First-principles data

compound & symmetry & theory & cell volume V [Å³] & number of formula units Z & volume per atom [Å³] \\
\hline
AgThLiP2 & P3m1, trigonal & r2SCAN+rVV10 & 102.4 & 1 & 20.48 \\